{"formula": "SrCu2As2", "sg": "#129", "xc": "r2SCAN meta-GGA", "principal EFG component Vzz at the Sr site [×10²¹ V/m²]": 1.39, "EFG asymmetry (Sr)": 0.00, "Sr quadrupolar coupling magnitude [MHz]": 10.2, "highest Sr NQR frequency [MHz]": 1.70}
{"formula": "Ca3Mg2Pt3", "sg": "P63/mcm", "xc": "r2SCAN meta-GGA", "principal EFG component Vzz at the Ca site [×10²¹ V/m²]": 1.29, "EFG asymmetry (Ca)": 0.97, "Ca quadrupolar coupling magnitude [MHz]": 1.27, "highest Ca NQR frequency [MHz]": 0.245, "principal EFG component Vzz at the Mg site [×10²¹ V/m²]": -0.04}
{"formula": "Nb2NiGe2", "sg": "#12", "xc": "r2SCAN meta-GGA", "principal EFG component Vzz at the Ni site [×10²¹ V/m²]": 2.52, "EFG asymmetry (Ni)": 0.31, "Ni quadrupolar coupling magnitude [MHz]": 9.87, "highest Ni NQR frequency [MHz]": 5.01}
{"formula": "Sr3Pd7Ag2", "sg": "R-3m", "xc": "r2SCAN meta-GGA", "principal EFG component Vzz at the Ag site [×10²¹ V/m²]": -11.8, "EFG asymmetry (Ag)": 0.00}
{"formula": "Ca2LaSnN", "sg": "#123", "xc": "r2SCAN meta-GGA", "principal EFG component Vzz at the Ca site [×10²¹ V/m²]": -7.08, "EFG asymmetry (Ca)": 0.01, "Ca quadrupolar coupling magnitude [MHz]": 6.99, "highest Ca NQR frequency [MHz]": 1.50, "principal EFG component Vzz at the La site [×10²¹ V/m²]": -27.6, "EFG asymmetry (La)": 0.00}
{"formula": "InTeSe", "sg": "#14", "xc": "r2SCAN+rVV10", "principal EFG component Vzz at the Se site [×10²¹ V/m²]": 30.4, "EFG asymmetry (Se)": 0.60}
{"formula": "Ta3TeCl7", "sg": "#164", "xc": "r2SCAN+rVV10", "principal EFG component Vzz at the Ta site [×10²¹ V/m²]": -15.9, "EFG asymmetry (Ta)": 0.32, "Ta quadrupolar coupling magnitude [MHz]": 1216, "highest Ta NQR frequency [MHz]": 258, "principal EFG component Vzz at the Te site [×10²¹ V/m²]": 5.24, "EFG asymmetry (Te)": 0.00}
{"formula": "BaNiCuGe", "sg": "R3m", "xc": "r2SCAN meta-GGA", "principal EFG component Vzz at the Ge site [×10²¹ V/m²]": 0.82, "EFG asymmetry (Ge)": 0.00, "Ge quadrupolar coupling magnitude [MHz]": 3.88, "highest Ge NQR frequency [MHz]": 0.647}